Computed values

LDA run on CsPbBr3 (space group Cmcm) finished: unit cell volume (20 atoms) = 693.5 Å³
RPBE run on ZnCd2Te3 (space group #44) finished: unit cell volume = 430.0 Å³, number of atoms in the cell = 12
LDA run on LuLiCs2Cl6 (space group #166) finished: unit cell volume (hexagonal axes, Z = 6) = 1555 Å³
PET-OMat-S (machine-learned potential) run on berlinite aluminium phosphate finished: unit cell volume = 246.4 Å³, number of atoms in the cell = 18, volume per atom = 13.69 Å³
r2SCAN run on In3P2As (space group #156) finished: unit cell volume = 159.9 Å³, number of atoms in the cell = 6
PBE+D3(BJ) run on SrRb4Se2F2 (space group #123) finished: unit cell volume (Z = 1) = 370.4 Å³
SevenNet-0 (machine-learned potential) run on Co4MoTi5 (space group #123) finished: unit cell volume = 137.3 Å³, number of atoms in the cell = 10, volume per atom = 13.73 Å³
PBE run on NaCl-type yttrium antimonide finished: unit cell volume = 238.9 Å³, number of atoms in the cell = 8, volume per atom = 29.86 Å³
MACE-MPA-0 (machine-learned potential) run on Cu2SSe (space group #160) finished: unit cell volume (hexagonal axes) = 233.8 Å³, number of formula units Z = 3, volume per atom = 19.48 Å³
PET-MAD-S 1.6+D3(BJ) (machine-learned potential) run on Rb2MgCaF6 (space group #225) finished: unit cell volume (40 atoms) = 603.1 Å³, volume per atom = 15.08 Å³
r2SCAN+rVV10 run on Ni5Ti (space group #65) finished: unit cell volume = 131.6 Å³, number of formula units Z = 2, volume per atom = 10.96 Å³
MS1 run on Sn2ZnMgAs4 (space group #82) finished: unit cell volume = 427.7 Å³, number of formula units Z = 2, volume per atom = 26.73 Å³
r2SCAN run on Ta5B3 (space group #10) finished: unit cell volume (Z = 8) = 829.4 Å³, volume per atom = 12.96 Å³
LDA run on Cu2YSi2 (space group #139) finished: unit cell volume (Z = 2) = 149.2 Å³
r2SCAN run on Y3SiSe2 (space group #71) finished: unit cell volume (12 atoms) = 294.0 Å³, volume per atom = 24.50 Å³
r2SCAN+U run on Co4CaBaO7 (space group #1) finished: unit cell volume (13 atoms) = 176.7 Å³
r2SCAN+U run on InTiO3 (space group P63/mcm) finished: unit cell volume = 312.4 Å³, number of formula units Z = 4
HSE06 run on Sn4Zn2S3Se3 (space group P3m1) finished: unit cell volume (12 atoms) = 382.9 Å³, volume per atom = 31.91 Å³
PET-MAD-S 1.6 (machine-learned potential) run on GaNb (space group #65) (remark: doubtful: it relaxed to a cell whose proportions differ from the given one's by over 8%) finished: unit cell volume = 66.06 Å³, number of atoms in the cell = 4
r2SCAN run on zinc blende beryllium sulfide finished: unit cell volume = 115.4 Å³, number of formula units Z = 4
MACE-MPA-0 (machine-learned potential) run on VHfCSi (space group #160) finished: unit cell volume (hexagonal axes) = 164.7 Å³, number of atoms in the cell = 12, volume per atom = 13.72 Å³
r2SCAN run on LaIrGe2Si (space group I4mm) finished: unit cell volume (10 atoms) = 193.6 Å³
r2SCAN run on InNiY (space group #62) finished: unit cell volume = 241.3 Å³, number of atoms in the cell = 12, volume per atom = 20.11 Å³
MACE-MPA-0 (machine-learned potential) run on Ag5AsBr2 (space group R-3m) finished: unit cell volume (hexagonal axes, 24 atoms) = 574.3 Å³, volume per atom = 23.93 Å³
PBEsol run on Ga4AlBAs6 (space group P3m1) finished: unit cell volume (Z = 1) = 254.0 Å³, volume per atom = 21.17 Å³
r2SCAN run on Pt3PdSi4 (space group #6) finished: unit cell volume = 120.0 Å³, number of atoms in the cell = 8
r2SCAN run on OsCaO3 (space group #63) finished: unit cell volume (Z = 4) = 227.2 Å³
r2SCAN+rVV10 run on Cs4La3PaSe8 (space group R-3m) finished: unit cell volume (hexagonal axes, 48 atoms) = 1682 Å³, volume per atom = 35.04 Å³
PBE+D3 run on rhombohedral bismuth finished: unit cell volume (hexagonal axes, 6 atoms) = 214.9 Å³
optB88-vdW run on RhPt2 (space group #139) finished: unit cell volume (Z = 2) = 91.11 Å³
MACE-MPA-0+D3(BJ) (machine-learned potential) run on SrTeSO6 (space group #146) finished: unit cell volume (hexagonal axes, Z = 3) = 561.3 Å³
r2SCAN+rVV10 run on CsGeAt3 (space group #160) finished: unit cell volume (hexagonal axes) = 678.1 Å³, number of atoms in the cell = 15